Sc2AlMoO6 (R3), at 600 K
functional: r²SCAN+U
phonon thermal conductivity along the a axis: 5.9 W m⁻¹ K⁻¹
lattice thermal conductivity along the b axis: 5.9 W m⁻¹ K⁻¹
lattice thermal conductivity along the c axis: 5.9 W m⁻¹ K⁻¹

CdInSbS (#160), at a temperature of 600 K
functional: r²SCAN+rVV10
lattice thermal conductivity κ_L: 2.7 W m⁻¹ K⁻¹
lattice thermal conductivity κ_l in the absence of isotopic disorder: 2.8 W m⁻¹ K⁻¹
polycrystalline lattice thermal conductivity (100 nm grain size): 1.7 W m⁻¹ K⁻¹
phonon thermal diffusivity: 2.0 mm²/s
constant-volume volumetric heat capacity ρc_v: 1.36 MJ/(m³ K)
heat-capacity-weighted mean anharmonic linewidth relative to frequency (%): 4.4

lutetium zirconium oxide (Lu₂ZrO₅) (#63), at a temperature of 300 K
functional: DFT (r2SCAN)
phonon thermal conductivity along the a axis: 13 W m⁻¹ K⁻¹
lattice thermal conductivity along the b axis: 8.7 W m⁻¹ K⁻¹
lattice thermal conductivity along the c axis: 14 W m⁻¹ K⁻¹

manganese vanadium sulfide (MnV₃S₈) (#186), at a temperature of 600 K
functional: DFT (r2SCAN)
lattice thermal conductivity κ_L: 2.0 W m⁻¹ K⁻¹
lattice thermal conductivity κ_l in the absence of isotopic disorder: 2.0 W m⁻¹ K⁻¹
polycrystalline lattice thermal conductivity (100 nm grain size): 1.5 W m⁻¹ K⁻¹
phonon thermal diffusivity: 0.90 mm²/s
constant-volume volumetric heat capacity ρc_v: 2.21 MJ/(m³ K)
heat-capacity-weighted mean anharmonic linewidth relative to frequency (%): 4.7